[r2SCAN+rVV10] Al2SnSe4 [C2/c, monoclinic]: magnetic moment = 0.00 Bohr magnetons per atom
[DFT (r2SCAN)] RbAgRuF6 [P312, trigonal]: magnetic moment = 0.22 Bohr magnetons per atom
[DFT (r2SCAN)] Hf4Co7Si6 [Im-3m, cubic]: magnetic moment = 0.05 Bohr magnetons per atom
[DFT (r2SCAN)] VNi2Rh6 [C2/m, monoclinic]: magnetic moment = 0.23 Bohr magnetons per atom
[DFT (r2SCAN)] AgTeO4 [Cccm, orthorhombic]: magnetic moment = 0.00 Bohr magnetons per atom
[DFT (r2SCAN)] EuSbF8 [P21/m, monoclinic]: magnetic moment = 0.60 Bohr magnetons per atom
[DFT (r2SCAN)] Cs2PbW2MoO12 [C2, monoclinic]: magnetic moment = 0.00 Bohr magnetons per atom
[DFT (r2SCAN)] Mn2Fe4SiGe [P4/mmm] (remark: doubtful: it relaxed to a cell whose proportions differ from the given one's by over 8%): magnetic moment = 1.63 Bohr magnetons per atom
[r2SCAN+U] Ni(NO3)2 [I41/a, tetragonal]: magnetic moment = 0.00 Bohr magnetons per atom
[DFT (r2SCAN)] VCu8 [I4/mmm, tetragonal], +3% uniaxial strain along [001] (remark: not the ground state): magnetic moment = 0.31 Bohr magnetons per atom
[DFT (r2SCAN)] Cr2TiW2N5 [P3m1, trigonal], +2% biaxial strain in the (0001) plane, other dimensions held: magnetic moment = 0.27 Bohr magnetons per atom
[DFT-PBEsol] CrB2 [Cmmm, orthorhombic], spins up-down-up-down: magnetic moment = 0.00 Bohr magnetons per atom
[r2SCAN+rVV10] K4Sr(CN2)3 [Im-3m]: magnetic moment = 0.00 Bohr magnetons per atom
[DFT (r2SCAN)] Mg2SnSiP4 [I-4, tetragonal]: magnetic moment = 0.00 Bohr magnetons per atom
[hybrid DFT (HSE06)] La4Ga3AlO12 [P-1]: magnetic moment = 0.00 Bohr magnetons per atom
[DFT (r2SCAN)] GaMo4Te4Se4 [F-43m, cubic]: magnetic moment = 0.08 Bohr magnetons per atom
[DFT (r2SCAN)] VRh6Ga5 [Cmmm, orthorhombic]: magnetic moment = 0.00 Bohr magnetons per atom
[DFT (r2SCAN)] Zr2MoO7 [P21/c, monoclinic]: magnetic moment = 0.00 Bohr magnetons per atom
[DFT (r2SCAN)] Tb6FeBi2 [P-62m, hexagonal] (remark: 4f moments left out; the magnetic order is undecided): magnetic moment = 0.00 Bohr magnetons per atom
[DFT (r2SCAN)] Ba7SrCu7CoO24 [R3m, rhombohedral]: magnetic moment = 0.14 Bohr magnetons per atom
[DFT (r2SCAN)] Pt5AlP [P4/mmm, tetragonal]: magnetic moment = 0.00 Bohr magnetons per atom
[DFT (r2SCAN)] ZrTaNb4Sn2 [P-4m2, tetragonal]: magnetic moment = 0.00 Bohr magnetons per atom
[r2SCAN+rVV10] Rb2TcBr4Cl2 [I4/mmm, tetragonal]: magnetic moment = 0.00 Bohr magnetons per atom
[r2SCAN+U] CeInGa2I6 [R3, rhombohedral]: magnetic moment = 0.10 Bohr magnetons per atom